Pd3GaSb (space group P2_1/m) was studied in r²SCAN, where its Pd 4d orbital occupancy per atom equals 9.3, its centroid of the occupied Pd 4d PDOS (E_F = 0) equals -3.18 eV, its Ga 4s orbital occupancy per atom equals 1.2, its centroid of the occupied Ga 4s PDOS (E_F = 0) equals -6.39 eV, its Ga 4p orbital occupancy per atom equals 1.9 and its centroid of the occupied Ga 4p PDOS (E_F = 0) equals -3.59 eV. Within r²SCAN+rVV10, Ba2CaYSe4 (space group P2/m) is found to have a Ba 5p orbital occupancy per atom of 6.0, a centroid of the occupied Ba 5p PDOS (E_F = 0) of -14.51 eV, an Y 4d orbital occupancy per atom of 2.0, a Se 4p orbital occupancy per atom of 5.2 and a centroid of the occupied Se 4p PDOS (E_F = 0) of -4.07 eV. Within r²SCAN, Zn17In2 (space group R-3m) is found to have a Zn 3d orbital occupancy per atom of 10, a centroid of the occupied Zn 3d PDOS (E_F = 0) of -7.92 eV, an In 5s orbital occupancy per atom of 1.8, a centroid of the occupied In 5s PDOS (E_F = 0) of -4.88 eV, an In 5p orbital occupancy per atom of 2.8 and a centroid of the occupied In 5p PDOS (E_F = 0) of -3.66 eV. Within r²SCAN+U, Ca(VO)2(PO4)2·4H2O (space group P1) is found to have an O 2p orbital occupancy per atom of 5.0 and a VBM-referenced center of mass of the occupied O 2p partial DOS of -4.58 eV. Sn2VF6 (space group C2/m) was studied in r²SCAN+U+rVV10, where its F 2p orbital occupancy per atom equals 5.6 and its VBM-referenced center of mass of the occupied F 2p partial DOS equals -6.30 eV. Ca3YRhO6 (space group R-3c) was studied in r²SCAN, where its Y 4d orbital occupancy per atom equals 1.3, its VBM-referenced center of mass of the occupied Y 4d partial DOS equals -3.68 eV, its Rh 4d orbital occupancy per atom equals 7.3, its VBM-referenced center of mass of the occupied Rh 4d partial DOS equals -2.65 eV, its O 2p orbital occupancy per atom equals 5.1 and its VBM-referenced center of mass of the occupied O 2p partial DOS equals -3.20 eV. Within r²SCAN+rVV10, HfZr2Bi3 (space group Cmcm) is found to have a Bi 6p orbital occupancy per atom of 3.5 and a centroid of the occupied Bi 6p PDOS (E_F = 0) of -2.91 eV. KHgInCl6 (space group P-31c) was studied in r²SCAN+rVV10, where its In 5p orbital occupancy per atom equals 1.4, its Cl 3p orbital occupancy per atom equals 5.5 and its VBM-referenced center of mass of the occupied Cl 3p partial DOS equals -1.44 eV. Within r²SCAN, K3CeAc3O8 (space group R-3m) is found to have a K 3p orbital occupancy per atom of 5.9, a VBM-referenced center of mass of the occupied K 3p partial DOS of -12.45 eV, a Ce 5d orbital occupancy per atom of 1.5, a VBM-referenced center of mass of the occupied Ce 5d partial DOS of -1.73 eV, a Ce 4f orbital occupancy per atom of 0.9 and a VBM-referenced center of mass of the occupied Ce 4f partial DOS of -0.55 eV. C8H2Cl2O4Zn (space group P2_1/c) was studied in r²SCAN+rVV10, where its O 2p orbital occupancy per atom equals 4.8, its VBM-referenced center of mass of the occupied O 2p partial DOS equals -3.82 eV, its Cl 3p orbital occupancy per atom equals 5.0 and its VBM-referenced center of mass of the occupied Cl 3p partial DOS equals -2.91 eV. Within r²SCAN, Ni6GaGe (space group P4/mmm) is found to have a Ge 4s orbital occupancy per atom of 1.5, a centroid of the occupied Ge 4s PDOS (E_F = 0) of -9.71 eV, a Ge 4p orbital occupancy per atom of 3.0 and a centroid of the occupied Ge 4p PDOS (E_F = 0) of -4.94 eV. C8H4KNO2 (space group P2_1/c) was studied in r²SCAN+rVV10, where its N 2p orbital occupancy per atom equals 3.9, its VBM-referenced center of mass of the occupied N 2p partial DOS equals -2.74 eV, its H 1s orbital occupancy per atom equals 0.7 and its VBM-referenced center of mass of the occupied H 1s partial DOS equals -5.53 eV. Within r²SCAN+rVV10, K2ZnSbH (space group P21/m) is found to have a Sb 5p orbital occupancy per atom of 4.7, a VBM-referenced center of mass of the occupied Sb 5p partial DOS of -0.88 eV, a H 1s orbital occupancy per atom of 1.6 and a VBM-referenced center of mass of the occupied H 1s partial DOS of -3.59 eV. Within r²SCAN, La8AuGa2 (space group C2/m) is found to have a Ga 4s orbital occupancy per atom of 1.2, a centroid of the occupied Ga 4s PDOS (E_F = 0) of -5.89 eV, a Ga 4p orbital occupancy per atom of 2.1 and a centroid of the occupied Ga 4p PDOS (E_F = 0) of -1.43 eV. C24H16Cl4I2N4O4Ru2 (space group P-1) was studied in r²SCAN+rVV10, where its Cl 3p orbital occupancy per atom equals 5.5 and its VBM-referenced center of mass of the occupied Cl 3p partial DOS equals -1.91 eV. Within r²SCAN+rVV10, Cs2Rb3InI6 (space group C2/m) is found to have an In 5p orbital occupancy per atom of 0.9, an I 5p orbital occupancy per atom of 5.7 and a VBM-referenced center of mass of the occupied I 5p partial DOS of -1.28 eV. Within r²SCAN, Fr5ReO6 (space group C2/m) is found to have a Re 5d orbital occupancy per atom of 3.9, a VBM-referenced center of mass of the occupied Re 5d partial DOS of -4.02 eV, an O 2p orbital occupancy per atom of 5.1 and a VBM-referenced center of mass of the occupied O 2p partial DOS of -1.60 eV. Within r²SCAN+rVV10, C2H4AlCl4Cu (space group Pna2_1) is found to have a Cl 3p orbital occupancy per atom of 5.5 and a VBM-referenced center of mass of the occupied Cl 3p partial DOS of -3.01 eV. Within r²SCAN, VNiAs (space group P-62m) is found to have a V 3d orbital occupancy per atom of 4.0, a centroid of the occupied V 3d PDOS (E_F = 0) of -2.00 eV, a Ni 3d orbital occupancy per atom of 8.9, a centroid of the occupied Ni 3d PDOS (E_F = 0) of -2.47 eV, an As 4s orbital occupancy per atom of 1.6 and a centroid of the occupied As 4s PDOS (E_F = 0) of -12.86 eV. Within r²SCAN, Ba6MgAl2 (space group Immm) is found to have a Ba 5p orbital occupancy per atom of 6.0, a centroid of the occupied Ba 5p PDOS (E_F = 0) of -14.50 eV, an Al 3p orbital occupancy per atom of 3.1 and a centroid of the occupied Al 3p PDOS (E_F = 0) of -1.08 eV. Within r²SCAN, Nb2VPd9 (space group P4/mmm) is found to have a Nb 4d orbital occupancy per atom of 4.0, a centroid of the occupied Nb 4d PDOS (E_F = 0) of -3.58 eV, a V 3d orbital occupancy per atom of 3.6, a centroid of the occupied V 3d PDOS (E_F = 0) of -1.76 eV, a Pd 4d orbital occupancy per atom of 9.2 and a centroid of the occupied Pd 4d PDOS (E_F = 0) of -3.75 eV. Within r²SCAN, CuAu-ordered GaAlAs2 is found to have an As 4p orbital occupancy per atom of 3.8 and a VBM-referenced center of mass of the occupied As 4p partial DOS of -2.75 eV. Within r²SCAN, Rh3CuIn2 (space group P4/mmm) is found to have an In 5p orbital occupancy per atom of 2.0 and a centroid of the occupied In 5p PDOS (E_F = 0) of -3.89 eV. Nb2Ni3Pt3 (space group R32) was studied in r²SCAN, where its Nb 4d orbital occupancy per atom equals 4.2, its centroid of the occupied Nb 4d PDOS (E_F = 0) equals -3.03 eV, its Ni 3d orbital occupancy per atom equals 8.8, its centroid of the occupied Ni 3d PDOS (E_F = 0) equals -1.87 eV, its Pt 5d orbital occupancy per atom equals 8.9 and its centroid of the occupied Pt 5d PDOS (E_F = 0) equals -3.88 eV.